- In2Sn in C2/m: r²SCAN states at the Fermi level per eV per atom of its element (In 5s) 0.10, states at the Fermi level per eV per atom of its element (In 5p) 0.32, states at the Fermi level per eV per atom of its element (Sn 5s) 0.063, states at the Fermi level per eV per atom of its element (Sn 5p) 0.38
- SrRuRhGe2 in I-4m2: r²SCAN states at the Fermi level per eV per atom of its element (Sr 4d) 0.32, states at the Fermi level per eV per atom of its element (Ru 4d) 0.73, states at the Fermi level per eV per atom of its element (Rh 4d) 0.29, states at the Fermi level per eV per atom of its element (Ge 4s) 0.049, states at the Fermi level per eV per atom of its element (Ge 4p) 0.26
- Ca3Ni2P3 in Cmcm: r²SCAN states at the Fermi level per eV per atom of its element (Ca 3d) 0.21, states at the Fermi level per eV per atom of its element (Ni 3d) 0.68, states at the Fermi level per eV per atom of its element (P 3p) 0.44
- YSc3Pt4 in P4/mmm: r²SCAN states at the Fermi level per eV per atom of its element (Y 4d) 0.46, states at the Fermi level per eV per atom of its element (Sc 3d) 0.54, states at the Fermi level per eV per atom of its element (Pt 5d) 0.23
- Bi2CoPd3O8 in P-1: r²SCAN+U states at the Fermi level per eV per atom of its element (Bi 6s) 0.082, states at the Fermi level per eV per atom of its element (Bi 6p) 0.038, states at the Fermi level per eV per atom of its element (Co 3d) 0.17, states at the Fermi level per eV per atom of its element (Pd 4d) 0.37, states at the Fermi level per eV per atom of its element (O 2p) 0.15
- Pd2PtSb in P4/mmm: r²SCAN states at the Fermi level per eV per atom of its element (Pd 4d) 0.63, states at the Fermi level per eV per atom of its element (Pt 5d) 0.64, states at the Fermi level per eV per atom of its element (Sb 5s) 0.093, states at the Fermi level per eV per atom of its element (Sb 5p) 0.86
- La4Rh7P6 in Im-3m: r²SCAN states at the Fermi level per eV per atom of its element (La 5d) 0.34, states at the Fermi level per eV per atom of its element (La 4f) 0.031, states at the Fermi level per eV per atom of its element (Rh 4d) 0.65, states at the Fermi level per eV per atom of its element (P 3p) 0.31
- Cu6AlSi in P4/mmm: r²SCAN states at the Fermi level per eV per atom of its element (Cu 3d) 0.097, states at the Fermi level per eV per atom of its element (Al 3p) 0.37, states at the Fermi level per eV per atom of its element (Si 3p) 0.54
- Zr4Ti2In3C3 in C2/c: r²SCAN states at the Fermi level per eV per atom of its element (Zr 4d) 0.39, states at the Fermi level per eV per atom of its element (Ti 3d) 0.54, states at the Fermi level per eV per atom of its element (In 5s) 0.029, states at the Fermi level per eV per atom of its element (In 5p) 0.11, states at the Fermi level per eV per atom of its element (C 2p) 0.026
- YIr2Al2 in I4/mmm: r²SCAN states at the Fermi level per eV per atom of its element (Y 4d) 0.46, states at the Fermi level per eV per atom of its element (Ir 5d) 0.40, states at the Fermi level per eV per atom of its element (Al 3p) 0.31
- ordered PdIn0.25Ga0.75 in R3: r²SCAN states at the Fermi level per eV per atom of its element (Pd 4d) 0.18, states at the Fermi level per eV per atom of its element (In 5s) 0.074, states at the Fermi level per eV per atom of its element (In 5p) 0.23, states at the Fermi level per eV per atom of its element (Ga 4s) 0.079, states at the Fermi level per eV per atom of its element (Ga 4p) 0.27
- Rh2IrZn in Cm: r²SCAN states at the Fermi level per eV per atom of its element (Rh 4d) 1.16, states at the Fermi level per eV per atom of its element (Ir 5d) 1.22, states at the Fermi level per eV per atom of its element (Zn 3d) 0.030
- Hf2Cr4Zn3C3 in C2/c: r²SCAN states at the Fermi level per eV per atom of its element (Hf 5d) 0.41, states at the Fermi level per eV per atom of its element (Cr 3d) 0.74, states at the Fermi level per eV per atom of its element (Zn 3d) 0.016, states at the Fermi level per eV per atom of its element (C 2p) 0.12
- Ba2LaNb5O15 in P4/mbm: r²SCAN states at the Fermi level per eV per atom of its element (Ba 5d) 0.018, states at the Fermi level per eV per atom of its element (La 5d) 0.028, states at the Fermi level per eV per atom of its element (La 4f) 0.063, states at the Fermi level per eV per atom of its element (Nb 4d) 0.59, states at the Fermi level per eV per atom of its element (O 2p) 0.028
- LaIn2Sb in P4/mmm: r²SCAN+rVV10 states at the Fermi level per eV per atom of its element (La 5d) 0.53, states at the Fermi level per eV per atom of its element (La 4f) 0.15, states at the Fermi level per eV per atom of its element (In 5s) 0.10, states at the Fermi level per eV per atom of its element (In 5p) 0.34, states at the Fermi level per eV per atom of its element (Sb 5s) 0.044, states at the Fermi level per eV per atom of its element (Sb 5p) 0.37
- Sc4Ru2Sn5 in P2/m: r²SCAN states at the Fermi level per eV per atom of its element (Sc 3d) 0.52, states at the Fermi level per eV per atom of its element (Ru 4d) 0.53, states at the Fermi level per eV per atom of its element (Sn 5s) 0.061, states at the Fermi level per eV per atom of its element (Sn 5p) 0.32